Computed values

AlN(0001)/Pt₂Si interface | r2SCAN with HSE06 band edges (remark: this method failed its lab check) | Schottky barrier Φn 3.14 eV | Schottky barrier Φp 2.47 eV
Si(111)/LaRh₃ interface | r2SCAN with HSE06 band edges (remark: this method failed its lab check) | Schottky barrier Φn 0.58 eV | Schottky barrier Φp 0.54 eV
YZn(110) contact on La₂Zr₂O₇(110) | r2SCAN+rVV10 with HSE06 band edges (remark: this method failed a lab check: a barrier's change between two metals on one substrate) | Schottky barrier Φn 1.24 eV | Schottky barrier Φp 4.30 eV
GaP(001)/Pd₃B interface | r2SCAN with HSE06 band edges (remark: this method failed its lab check) | Schottky barrier Φn 1.36 eV | Schottky barrier Φp 0.87 eV
Fe(110) contact on K₂Te(110) | r2SCAN+rVV10 with HSE06 band edges (remark: this method failed a lab check: a barrier's change between two metals on one substrate) | Schottky barrier Φn 0.429 eV | Schottky barrier Φp 2.35 eV
Fm-3m Pt(111) on P-3m1 Pd3P2S8(0001) | r2SCAN+rVV10 with HSE06 band edges (remark: this method failed a lab check: a barrier's change between two metals on one substrate) | Schottky barrier Φn 1.39 eV | Schottky barrier Φp 1.14 eV
I4/mmm Pa(110) on I41/amd BaCu2O2(100) | r2SCAN+rVV10 with HSE06 band edges (remark: this method failed a lab check: a barrier's change between two metals on one substrate) | Schottky barrier Φn 0.32 eV | Schottky barrier Φp 2.27 eV
Ge(111)/VNi₂Ga interface | r2SCAN with HSE06 band edges (remark: this method failed its lab check) | Schottky barrier Φn 0.65 eV | Schottky barrier Φp 0.00 eV
MgAu(110) contact on Sb₂S₃(100) | r2SCAN+rVV10 with HSE06 band edges (remark: this method failed a lab check: a barrier's change between two metals on one substrate) | Schottky barrier Φn 0.349 eV | Schottky barrier Φp 1.44 eV
MgF₂(110) (rutile structure) with an In(101) overlayer | r2SCAN+rVV10 with HSE06 band edges | Schottky barrier Φn 2.47 eV
substitutional Zr on the Ti site at the C49-TiSi₂(010)/Si₀.₅Ge₀.₅(001) interface, 2D concentration of 1.62×10¹⁴ atoms per cm² | DFT (r2SCAN) (remark: an idealized interface; this method failed its lab check) | electron SBH 0.37 eV | barrier height for hole injection from the contact 0.22 eV
a-Ga₀.₆Ge₀.₄O₁.₂₄N₀.₃₁/GaN interface | r2SCAN with hybrid band edges (remark: a learned potential made the glass; this method failed a lab check: barrier for electrons) | conduction band offset (CBO, barrier for electrons) 0.527 eV
Ti₃Se₄(112̄0) contact on InN(101̄0) | r2SCAN+rVV10 with HSE06 band edges (remark: this method failed a lab check: a barrier's change between two metals on one substrate) | Schottky barrier Φn -0.84 eV | Schottky barrier Φp 1.53 eV
NiSi(111) contact on Li₃TaO₄(001) | r2SCAN+rVV10 with HSE06 band edges (remark: this method failed a lab check: a barrier's change between two metals on one substrate) | Schottky barrier Φn 2.13 eV | Schottky barrier Φp 4.03 eV
monolayer α-In2Se3 (tetrahedral In down) on ZrSiS | r2SCAN+rVV10 with HSE06 band edges (remark: this method failed a lab check: a barrier's change between two contacts, against spectra) | Schottky barrier Φn 0.764 eV | Schottky barrier Φp 0.774 eV
NiSb(101̄0) contact on rhombohedral Al₂O₃(011̄2), fit 2 | r2SCAN+rVV10 with HSE06 band edges (remark: this method failed a lab check: a barrier's change between two metals on one substrate) | Schottky barrier Φn 4.54 eV | Schottky barrier Φp 3.66 eV
AlN(0001)/IrTe₂ interface | r2SCAN with HSE06 band edges (remark: this method failed its lab check) | Schottky barrier Φn 1.69 eV | Schottky barrier Φp 3.92 eV
Sb on β-Ga2O3(100) | r2SCAN with HSE06 band edges (remark: this method failed its lab check) | Schottky barrier Φn 0.67 eV | Schottky barrier Φp 3.51 eV
α-Ga₂O₃(112̄0)/ZrSi interface | r2SCAN with HSE06 band edges (remark: this method failed its lab check) | Schottky barrier Φn 0.43 eV | Schottky barrier Φp 4.20 eV
a-Zn₀.₈Ga₀.₂O₁.₁/GaN interface | r2SCAN with hybrid band edges (remark: a learned potential made the glass; this method failed a lab check: barrier for electrons) | conduction band offset (CBO, barrier for electrons) -0.353 eV
GaSb(001)/CrSi interface | r2SCAN with HSE06 band edges (remark: this method failed a lab check: a barrier's change between two contacts on one III–V crystal; this method failed a lab check: a barrier's change between two nitrides or other such compounds on Si or Ge) | Schottky barrier Φn 0.23 eV | Schottky barrier Φp 0.31 eV
CoGe(100) contact on SrSb₂O₆(101̄1) | r2SCAN+rVV10 with HSE06 band edges (remark: this method failed a lab check: a barrier's change between two metals on one substrate) | Schottky barrier Φn 0.76 eV | Schottky barrier Φp 4.09 eV
β-Ga₂O₃(100)/CoGa interface | r2SCAN with HSE06 band edges (remark: this method failed its lab check) | Schottky barrier Φn 1.10 eV | Schottky barrier Φp 3.08 eV
BAs(001)/Cd interface | r2SCAN with HSE06 band edges (remark: this method failed a lab check: a barrier's change between two contacts on one III–V crystal; this method failed a lab check: a barrier's change between two nitrides or other such compounds on Si or Ge) | Schottky barrier Φn 1.62 eV | Schottky barrier Φp 0.15 eV
InAs(110)/Cd interface | r2SCAN with HSE06 band edges (remark: this method failed a lab check: a barrier's change between two contacts on one III–V crystal; this method failed a lab check: a barrier's change between two nitrides or other such compounds on Si or Ge) | Schottky barrier Φn -0.196 eV | Schottky barrier Φp 0.446 eV
GaAs(001)/VH₂ interface | r2SCAN with HSE06 band edges (remark: this method failed its lab check) | Schottky barrier Φn 0.41 eV | Schottky barrier Φp 0.82 eV
P4/mmm TiAlN2(001) [rock salt (100)] on Fm-3m GeTe(100) | r2SCAN+rVV10 with HSE06 band edges (remark: this method failed a lab check: a barrier's change between two metals on one substrate) | Schottky barrier Φn -0.07 eV | Schottky barrier Φp 0.35 eV
PrH₂(110) contact on InGaN₂(100) [wurtzite (11-20)] | r2SCAN+rVV10 with HSE06 band edges (remark: this method failed a lab check: a barrier's change between two metals on one substrate; 4f levels left out) | Schottky barrier Φn -0.148 eV | Schottky barrier Φp 1.74 eV
In(101) on La2SiO5(100) (X1 oxyorthosilicate structure) | r2SCAN+rVV10 with HSE06 band edges | Schottky barrier Φn 2.27 eV
Ti₃B₄(001) contact on Ca₂Ge(100) | r2SCAN+rVV10 with HSE06 band edges (remark: this method failed a lab check: a barrier's change between two metals on one substrate) | Schottky barrier Φn 0.21 eV | Schottky barrier Φp 0.48 eV
CoSi on ZnO(10-10) | r2SCAN with HSE06 band edges (remark: this method failed its lab check) | Schottky barrier Φn 0.07 eV | Schottky barrier Φp 2.43 eV
amorphous Zr0.8Hf0.2O1.22N0.52 on Ge | r2SCAN with hybrid band edges (remark: a learned potential made the glass; this method failed its lab check) | conduction band offset (CBO, barrier for electrons) 1.471 eV | valence band offset (VBO, barrier for holes) 1.901 eV